| Compound | Space group | Case | Theory | Remark | Result |
|---|---|---|---|---|---|
| hexagonal Li<sub>3</sub>La<sub>3</sub>PbSn<sub>2</sub> | P-62m, #189 | - | HSE06 | - | calculated band gap in the presence of spin-orbit coupling 0.00 eV |
| NiPd3Sn2 | Ibam | - | HSE06 | - | calculated band gap in the presence of spin-orbit coupling 0.00 eV |
| tetragonal Pt<sub>2</sub>TiGa | I4/mmm, #139 | - | r²SCAN | - | calculated band gap in the presence of spin-orbit coupling 0.00 eV |
| Sr3PtBi3 | C2/m | - | r²SCAN+rVV10 | - | calculated band gap in the presence of spin-orbit coupling 0.00 eV |
| tetragonal Mg<sub>9</sub>InSn<sub>2</sub> | P4/mmm, #123 | - | r²SCAN | - | calculated band gap in the presence of spin-orbit coupling 0.00 eV |
| monoclinic Ba<sub>3</sub>MgSn<sub>3</sub> | C2/m, #12 | - | HSE06 | - | calculated band gap in the presence of spin-orbit coupling 0.00 eV |
| orthorhombic Sc<sub>3</sub>Au | Pnma, #62 | - | r²SCAN | - | calculated band gap in the presence of spin-orbit coupling 0.00 eV |
| CaTiPt2Zn | I-4m2 | - | r²SCAN | - | calculated band gap in the presence of spin-orbit coupling 0.00 eV |
| Y4AuTa11O36 | P-1 | - | r²SCANh | - | calculated band gap in the presence of spin-orbit coupling 2.39 eV; mass density 8.13 g cm⁻³; signed distance to the hull of all other phases (positive above) 46 meV/atom |
| Np3Si2 | P4/mbm | - | r²SCAN | - | calculated band gap in the presence of spin-orbit coupling 0.00 eV |
| tetragonal Ta<sub>3</sub>Ru<sub>4</sub>Al | P4/mmm, #123 | - | r²SCAN | - | calculated band gap in the presence of spin-orbit coupling 0.00 eV |
| monoclinic TaPt<sub>3</sub> | P2<sub>1</sub>/m, #11 | - | r²SCAN | - | calculated band gap in the presence of spin-orbit coupling 0.00 eV |
| TlLaO | P4/nmm | - | HSE06 | - | calculated band gap in the presence of spin-orbit coupling 0.00 eV |
| Bi<sub>0.375</sub>La<sub>0.625</sub>VO<sub>4</sub> | I4<sub>1</sub>/amd, #141 | random-alloy phase | HSE06 | - | calculated band gap in the presence of spin-orbit coupling 4.39 eV |
| triclinic Mg<sub>6</sub>PdTe<sub>35</sub>O<sub>78</sub> | P1, #1 | - | HSE06 | - | calculated band gap in the presence of spin-orbit coupling 1.94 eV |
| MoO<sub>0.133</sub>Te<sub>1.867</sub> | P6<sub>3</sub>/mmc, #194 | random-alloy phase | HSE06 | The cell didn't keep the structure that is given, since its atoms moved up to 0.9 Å from their sites, so its values are those of a distorted form | calculated band gap in the presence of spin-orbit coupling 1.20 eV |